Simulation summary

Compound  Symmetry  Functional  ΔH_f [eV atom⁻¹]
rhodium titanium nitride (RhTi₄N₃)  P6₃/mmc  DFT (PBEsol)  -1.59